ZnMg₂CdTe₄ (space group Pmm2) by AM05 → conduction-band effective mass 0.13 m_e
TaZrSiBO₈ (space group I4̄m2) by DD-r²SCANH with spin-orbit coupling → theoretical energy gap 5.80 eV
ScV3O9 (space group C2/c), holes by HSE06 + spin-orbit coupling (remark: The holes are so heavy that they may hop rather than move in bands, which the calculation assumes) → peak thermoelectric power factor per relaxation time at 300 K 8.5 ×10¹⁰ W/(m K² s), peak thermoelectric power factor per relaxation time at 600 K 11 ×10¹⁰ W/(m K² s), peak thermoelectric power factor per relaxation time at 900 K 11 ×10¹⁰ W/(m K² s)
Mn₃SrI₈ (space group R3̄m) by r²SCAN+U+rVV10 → abs(m_spin) on Mn (SOC) 4.65 Bohr magnetons
Ba2TbSbO6 (space group Fm-3m), In substituting for Tb, 1 in 4 by r²SCANh → theoretical energy of the lowest unoccupied state relative to the highest occupied state 2.275 eV, M_tot per cell 18 Bohr magnetons, maximum local spin moment 5.886 Bohr magnetons
gadolinium dichloride (space group R3m) by r²SCAN+rVV10 → μ_0M_s 1.20 T
YLuBiO2 (space group I4mm) by r2SCAN meta-GGA → formation energy per atom -2.92 eV per atom
cubic aluminum nitride (space group F4̄3m), +1.2% [001]/[110] shear strain by DFT (PBEsol) → lowest optical phonon frequency at Γ (imaginary shown as negative) 644.7 cm-1
InBaAs (space group Pnma) by r²SCAN+rVV10 → interband part of Im ε(ω) at a photon energy of 0.5 eV 14, interband part of Im ε(ω) at a photon energy of 0.75 eV 7.0, interband part of Im ε(ω) at a photon energy of 1 eV 6.1, interband part of Im ε(ω) at a photon energy of 1.25 eV 4.8, interband part of Im ε(ω) at a photon energy of 1.5 eV 5.6, interband part of Im ε(ω) at a photon energy of 2 eV 15
AuAgS (space group P2₁/m), negative charge carriers (e⁻) by r²SCAN + spin-orbit coupling (remark: The undoped crystal's own electrons and holes change the coefficient by 10 μV/K or more up to 10¹⁸ per cm³ at 600 K and up to 10¹⁹ at 900 K, and the second set's often at heavier doping and lower temperature too. Those values hang on the gap, and on giving electrons and holes the same relaxation time. r2SCAN usually makes a gap too narrow. HSE06 gives these bands a gap of 0.75 eV) → Seebeck coefficient at 600 K and a carrier concentration of 1e+18 cm⁻³ -299 μV/K, Seebeck coefficient at 600 K and a carrier concentration of 1e+19 cm⁻³ -190 μV/K, Seebeck coefficient at 600 K and a carrier concentration of 1e+20 cm⁻³ -66 μV/K
NaKSO₄ (space group P3m1), negative charge carriers (e⁻) by r²SCAN + spin-orbit coupling → Seebeck coefficient at 300 K and a carrier concentration of 1e+18 cm⁻³ -417 μV/K, Seebeck coefficient at 300 K and a carrier concentration of 1e+19 cm⁻³ -226 μV/K, Seebeck coefficient at 300 K and a carrier concentration of 1e+20 cm⁻³ -75 μV/K
Ba3Pd6Al2 (space group Im-3m) by r2SCAN meta-GGA → number of electrons outside the atoms per formula unit 0.10
C₁₆H₁₂O₂ (space group P2₁) by r²SCAN+rVV10 → effective mass of holes in a direction inclined at 5° to [101̄] 14 m_e, effective mass of holes in a direction inclined at 24° to [101] 33 m_e, hole effective mass along [010] 36 m_e
Mg2Al2Se5 (space group P-3m1) by HSE06 hybrid DFT → theoretical smallest direct gap 2.14 eV
Ga₄Sc₄La₃ (space group Immm) by r2SCAN meta-GGA → μ_0M_s 0.094 T, DOS spin polarization at EF 39 %
Cu6OF11 (space group P1) by r²SCAN shifted to the HSE06 gap → theoretical E_onset − Eg 0.15 eV, photon energy at which the direct absorption coefficient reaches 10 μm⁻¹ 2.37 eV, absorption coefficient at 589 nm from direct transitions 0.00 per μm, maximum theoretical PV efficiency for a 0.5-micrometer-thick absorber (direct absorption only) 18.2 %
RhTi₆Te₂ (space group P6̄2m) by r2SCAN meta-GGA → bulk modulus B 132 GPa
FeBa₂O₄ (space group I4/mmm) by HSE06 hybrid DFT → theoretical energy gap for one spin direction 2.30 eV
Nb₃B₂ (110) (space group P4/mbm), outermost layer half a plane of Nb, subsurface Nb by r2SCAN meta-GGA → average surface stress (fxx + fyy)/2 (positive in tension) 3.0 N/m
Ag₂Pd₃Y₂ (space group C2/m) by r2SCAN meta-GGA → interband part of Im ε(ω) at a photon energy of 3 eV 11, interband part of Im ε(ω) at a photon energy of 5 eV 8.5
ZrSrTeO₆ (space group P312), 600 K by r2SCAN meta-GGA → κph 2.6 W m-1 K-1, isotopically pure κph 2.6 W m-1 K-1, lattice thermal conductivity κL for 100 nm grains 2.2 W m-1 K-1, lattice thermal diffusivity 1.0 mm²/s, volumetric specific heat at constant volume 2.57 MJ/(m³ K), Cv-weighted anharmonic phonon linewidth as % of frequency 3.2
BiPuCl6 (space group R-3) by r²SCAN+rVV10 → cell volume per atom 29.0 Å3/atom
Cd2Zn3S2Te3 (space group Cm), Ga substituting for Cd (next to 4 Te), 1 in 6 by PBEsol+D3(BJ) → theoretical energy of the lowest unoccupied state relative to the highest occupied state 0.000 eV
BaCo3(CO3)4 (space group R3) by r²SCAN+U → band gap pressure coefficient 11.9 meV/GPa, theoretical hydrostatic deformation potential of the gap (dE_g/dlnV) -1.00 eV, theoretical direct band gap deformation potential ∂Eg,dir/∂ln V -1.01 eV, log-log slope of magnetic moment versus volume 0.02, inverse volume compressibility 83.8 GPa